First-principles data

formula, symmetry, method, unit cell volume (Z = 2) [Å³]
HgAg2GeS4, I-42m, HSE06, 373.6